Crystal; Space group; Theory; Result
As1 N2 Np2; P-3m1; r²SCAN; "mean Bader effective charge QB of Np 2.02 e; mean Bader effective charge QB of As -1.12 e; mean Bader effective charge QB of N -1.46 e"
Cu2 Ga7 Sc3; R-3m; r²SCAN; "mean Bader effective charge QB of Sc 1.42 e; mean Bader effective charge QB of Cu -0.46 e; mean Bader effective charge QB of Ga -0.48 e"
O24 P6 Ti3 W1; R3; r²SCAN; "mean Bader effective charge QB of Ti 2.49 e; mean Bader effective charge QB of W 3.29 e; mean Bader effective charge QB of P 3.92 e; mean Bader effective charge QB of O -1.43 e"
La5Pd2Au2; Cmce; r²SCAN; "mean Bader effective charge QB of La 1.32 e; mean Bader effective charge QB of Pd -1.60 e; mean Bader effective charge QB of Au -1.71 e"
YScNi2B2C2; P4mm; r²SCAN; "mean Bader effective charge QB of Y 1.87 e; mean Bader effective charge QB of Sc 1.79 e; mean Bader effective charge QB of Ni -0.13 e; mean Bader effective charge QB of B 0.53 e; mean Bader effective charge QB of C -2.23 e"
Al2 Ba2 P4 Sr1; C2/m; r2SCAN+rVV10; "mean Bader effective charge QB of Ba 1.35 e; mean Bader effective charge QB of Sr 1.41 e; mean Bader effective charge QB of Al 2.09 e; mean Bader effective charge QB of P -2.07 e"
Tl2AgCrS4; C2/c; r2SCAN+rVV10; "mean Bader effective charge QB of Tl 0.65 e; mean Bader effective charge QB of Ag 0.41 e; mean Bader effective charge QB of Cr 1.32 e; mean Bader effective charge QB of S -0.76 e"
Co5 U1; R-3m; r²SCAN; "mean Bader effective charge QB of U 1.24 e; mean Bader effective charge QB of Co -0.25 e"
C12H20Cl2N2OPt; P-1; r2SCAN+rVV10; "mean Bader effective charge QB of N -1.05 e; mean Bader effective charge QB of H 0.10 e; mean Bader effective charge QB of Pt 0.63 e; mean Bader effective charge QB of C 0.15 e; mean Bader effective charge QB of O -1.16 e; mean Bader effective charge QB of Cl -0.56 e"
C14H28Li4O20; P-1; r2SCAN+rVV10; "mean Bader effective charge QB of Li 0.90 e; mean Bader effective charge QB of H 0.56 e; mean Bader effective charge QB of C 0.48 e; mean Bader effective charge QB of O -1.30 e"
F10 Hg3 O4 S1 Ta2; Fdd2; r2SCAN+rVV10; "mean Bader effective charge QB of Hg 0.58 e; mean Bader effective charge QB of Ta 3.26 e; mean Bader effective charge QB of S 4.12 e; mean Bader effective charge QB of O -1.38 e; mean Bader effective charge QB of F -0.69 e"
Cu2 F6 Fe1; P2_1/c; r2SCAN+U; "mean Bader effective charge QB of Cu 1.42 e; mean Bader effective charge QB of Fe 1.65 e; mean Bader effective charge QB of F -0.75 e"